Simulation summary

Q: What does r2SCAN+rVV10 give for LaCo2SbAs (#42)?
A: The unit-cell volume (Z = 4) is 371.3 Å³.

Task: estimate the PET-MAD-S 1.6 (machine-learned potential) result for CuInW2O8 (#15).
Answer: unit-cell volume (48 atoms) 558.6 Å³

Q: What does HSE06 give for Cs2Al2GeTeO9 (P21/m)?
A: The unit-cell volume is 464.1 Å³ and the number of formula units Z is 2.

Task: estimate the rev-vdW-DF2 result for HgCl2 (R-3m).
Answer: unit-cell volume (hexagonal axes, Z = 3) 232.7 Å³

Q: What does PET-OMat-S (machine-learned potential) give for ScPtC2 (#129)?
A: The unit-cell volume (Z = 2) is 99.94 Å³.

Task: estimate the r²SCAN result for Hf5TiC5 (C2/m).
Answer: unit-cell volume 289.7 Å³ and number of atoms in the cell 22

Task: estimate the r2SCAN-L result for HfTi3P4 (Pm-3m).
Answer: unit-cell volume 129.9 Å³, number of formula units Z 1 and volume per atom 16.23 Å³

Q: What does MACE-MPA-0+D3(BJ) (machine-learned potential) give for ZnCdAl4O8 (#216)?
A: The unit-cell volume is 563.7 Å³, the number of formula units Z is 4 and the volume per atom is 10.07 Å³.